{"formula": "HfZrPd", "sg": "I4mm", "xc": "DFT-r2SCAN", "wavelength of the reflectance dip [nm]": 450, "reflectance R(λ_dip) [%]": 55}
{"formula": "YRh2Al", "sg": "Fm-3m", "xc": "DFT-r2SCAN", "wavelength of the reflectance dip [nm]": 570, "reflectance R(λ_dip) [%]": 31}
{"formula": "intermetallic Sc3Ga2Al4", "sg": "C2/m", "xc": "DFT-r2SCAN", "wavelength of the reflectance dip [nm]": 520, "reflectance R(λ_dip) [%]": 49}
{"formula": "scandium selenide ScSe", "sg": "Cmcm", "xc": "r2SCAN+rVV10", "wavelength of the reflectance dip [nm]": 490, "reflectance R(λ_dip) [%]": 14}